[r2SCAN+U] Ba₁₀MnRu₄O₂₀ (space group I4/mmm): formation energy relative to the convex hull = 14 meV/atom, Fermi-level density of states = 0.32 per eV per atom, unrenormalised electronic heat capacity coefficient = 25.9 mJ/(mol K²), crystal density = 6.69 g cm⁻³
[r2SCAN] Cu₂Ga (space group P6̄2m): formation energy relative to the convex hull = 34 meV/atom, crystal binding energy relative to isolated atoms = 3.63 eV per atom, Fermi-level density of states = 0.26 per eV per atom, unrenormalised electronic heat capacity coefficient = 1.80 mJ/(mol K²), crystal density = 8.67 g cm⁻³
[r2SCAN] CoGa₄Al (space group I4/mcm): formation energy relative to the convex hull = 36 meV/atom, crystal binding energy relative to isolated atoms = 3.42 eV per atom, Fermi-level density of states = 0.38 per eV per atom, unrenormalised electronic heat capacity coefficient = 5.40 mJ/(mol K²), crystal density = 6.58 g cm⁻³
[r2SCAN] BaMg₂Ag (space group R3m): formation energy relative to the convex hull = 66 meV/atom, crystal binding energy relative to isolated atoms = 2.21 eV per atom, Fermi-level density of states = 0.58 per eV per atom, unrenormalised electronic heat capacity coefficient = 5.48 mJ/(mol K²), crystal density = 3.87 g cm⁻³
[r2SCAN] Ni₃Rh₂Pt₆ (space group P1̄): formation energy relative to the convex hull = 49 meV/atom, crystal binding energy relative to isolated atoms = 5.41 eV per atom, Fermi-level density of states = 0.91 per eV per atom, unrenormalised electronic heat capacity coefficient = 23.5 mJ/(mol K²), crystal density = 16.74 g cm⁻³, SOC-corrected formation energy = -0.049 eV per atom
[r2SCAN+rVV10] CuSeF (space group C2/m): formation energy relative to the convex hull = 84 meV/atom, crystal binding energy relative to isolated atoms = 3.49 eV per atom, Fermi-level density of states = 0.35 per eV per atom, unrenormalised electronic heat capacity coefficient = 2.49 mJ/(mol K²), crystal density = 5.66 g cm⁻³
[r2SCAN+rVV10] Rb2Hg2PdI4 (space group I4/mmm): formation energy relative to the convex hull = 102 meV/atom, crystal binding energy relative to isolated atoms = 2.33 eV per atom, Fermi-level density of states = 0.15 per eV per atom, unrenormalised electronic heat capacity coefficient = 3.15 mJ/(mol K²), crystal density = 6.22 g cm⁻³, SOC-corrected formation energy = -0.820 eV per atom
[r2SCAN] AgPd₂(PO₄)₂ (space group Fddd): formation energy relative to the convex hull = 0.0 meV/atom, crystal binding energy relative to isolated atoms = 4.59 eV per atom, Fermi-level density of states = 0.37 per eV per atom, unrenormalised electronic heat capacity coefficient = 11.3 mJ/(mol K²), crystal density = 5.51 g cm⁻³
[r2SCAN] Ra2MgReO6 (space group Fm-3m): formation energy relative to the convex hull = 0.0 meV/atom, crystal binding energy relative to isolated atoms = 5.53 eV per atom, Fermi-level density of states = 0.37 per eV per atom, unrenormalised electronic heat capacity coefficient = 8.7 mJ/(mol K²), crystal density = 9.09 g cm⁻³, SOC-corrected formation energy = -2.603 eV per atom
[r2SCAN] CaCuAg₂Al₂ (space group Cmmm): formation energy relative to the convex hull = 39 meV/atom, crystal binding energy relative to isolated atoms = 3.42 eV per atom, Fermi-level density of states = 0.32 per eV per atom, unrenormalised electronic heat capacity coefficient = 4.50 mJ/(mol K²), crystal density = 5.61 g cm⁻³
[r2SCAN] PtAl3 (space group Cmcm): formation energy relative to the convex hull = 57 meV/atom, crystal binding energy relative to isolated atoms = 4.79 eV per atom, Fermi-level density of states = 0.27 per eV per atom, unrenormalised electronic heat capacity coefficient = 2.52 mJ/(mol K²), crystal density = 7.03 g cm⁻³, SOC-corrected formation energy = -0.672 eV per atom
[r2SCAN] Th2PtP2 (space group P63/mmc): formation energy relative to the convex hull = 0.0 meV/atom, crystal binding energy relative to isolated atoms = 6.48 eV per atom, Fermi-level density of states = 0.21 per eV per atom, unrenormalised electronic heat capacity coefficient = 2.50 mJ/(mol K²), crystal density = 10.78 g cm⁻³, SOC-corrected formation energy = -1.614 eV per atom
[r2SCAN] Ta₄CoRh (space group P4/mcc): formation energy relative to the convex hull = 55 meV/atom, crystal binding energy relative to isolated atoms = 7.26 eV per atom, Fermi-level density of states = 0.67 per eV per atom, unrenormalised electronic heat capacity coefficient = 9.42 mJ/(mol K²), crystal density = 15.19 g cm⁻³, SOC-corrected formation energy = -0.267 eV per atom
[r2SCAN] Nb11W5 (space group Pm-3m): formation energy relative to the convex hull = 18 meV/atom, crystal binding energy relative to isolated atoms = 6.93 eV per atom, Fermi-level density of states = 1.00 per eV per atom, unrenormalised electronic heat capacity coefficient = 37.6 mJ/(mol K²), crystal density = 11.7 g cm⁻³, SOC-corrected formation energy = -0.009 eV per atom
[r2SCAN] TiTa₄Ir₅ (space group P4/mmm): formation energy relative to the convex hull = 10 meV/atom, crystal binding energy relative to isolated atoms = 7.92 eV per atom, Fermi-level density of states = 0.68 per eV per atom, unrenormalised electronic heat capacity coefficient = 16.0 mJ/(mol K²), crystal density = 18.42 g cm⁻³, SOC-corrected formation energy = -0.709 eV per atom
[r2SCAN] Ag₃Se₂ (space group Fdd2): formation energy relative to the convex hull = 69 meV/atom, crystal binding energy relative to isolated atoms = 2.79 eV per atom, Fermi-level density of states = 0.50 per eV per atom, unrenormalised electronic heat capacity coefficient = 5.90 mJ/(mol K²), crystal density = 7.21 g cm⁻³
[r2SCAN] Sc2Al3 (space group Fdd2): formation energy relative to the convex hull = 58 meV/atom, crystal binding energy relative to isolated atoms = 4.22 eV per atom, Fermi-level density of states = 0.72 per eV per atom, unrenormalised electronic heat capacity coefficient = 8.50 mJ/(mol K²), crystal density = 2.95 g cm⁻³
[r2SCAN] Mg₂IrBi (space group P4/mmm): formation energy relative to the convex hull = 95 meV/atom, crystal binding energy relative to isolated atoms = 3.45 eV per atom, Fermi-level density of states = 0.33 per eV per atom, unrenormalised electronic heat capacity coefficient = 3.12 mJ/(mol K²), crystal density = 9.08 g cm⁻³, SOC-corrected formation energy = -0.216 eV per atom
[r2SCAN+rVV10] Sr₅Pd₂Bi₅ (space group C2/m): formation energy relative to the convex hull = 6 meV/atom, crystal binding energy relative to isolated atoms = 3.53 eV per atom, Fermi-level density of states = 0.25 per eV per atom, unrenormalised electronic heat capacity coefficient = 7.1 mJ/(mol K²), crystal density = 7.43 g cm⁻³, SOC-corrected formation energy = -0.907 eV per atom
[r2SCAN] Y₅In (space group Amm2): formation energy relative to the convex hull = 94 meV/atom, crystal binding energy relative to isolated atoms = 3.99 eV per atom, Fermi-level density of states = 0.71 per eV per atom, unrenormalised electronic heat capacity coefficient = 10.08 mJ/(mol K²), crystal density = 5.00 g cm⁻³
[r2SCAN+rVV10] Y₃Ru₂ (space group I4/mmm): formation energy relative to the convex hull = 0.0 meV/atom, crystal binding energy relative to isolated atoms = 5.60 eV per atom, Fermi-level density of states = 0.44 per eV per atom, unrenormalised electronic heat capacity coefficient = 5.20 mJ/(mol K²), crystal density = 6.93 g cm⁻³
[r2SCAN] Ti₂FeGe₂ (space group C2/m): formation energy relative to the convex hull = 102 meV/atom, crystal binding energy relative to isolated atoms = 4.83 eV per atom, Fermi-level density of states = 0.49 per eV per atom, unrenormalised electronic heat capacity coefficient = 5.75 mJ/(mol K²), crystal density = 6.51 g cm⁻³
[r2SCAN+rVV10] LaYSb2 (space group R-3m): formation energy relative to the convex hull = 6 meV/atom, crystal binding energy relative to isolated atoms = 5.00 eV per atom, Fermi-level density of states = 0.10 per eV per atom, unrenormalised electronic heat capacity coefficient = 0.96 mJ/(mol K²), crystal density = 6.09 g cm⁻³, SOC-corrected formation energy = -1.461 eV per atom
[r2SCAN] Ni₇Ge (space group P6̄m2): formation energy relative to the convex hull = 53 meV/atom, crystal binding energy relative to isolated atoms = 4.63 eV per atom, Fermi-level density of states = 1.32 per eV per atom, unrenormalised electronic heat capacity coefficient = 24.80 mJ/(mol K²), crystal density = 9.28 g cm⁻³